NiAs-type titanium monoselenide; r2SCAN+D4; T_vis (daylight, 10 nm thick film) 41 %; chroma C* 10; lightness index L* 72; a* (CIE 1976 L*a*b*) 2; color coordinate b* 9; lowest principal plasma energy 2.11 eV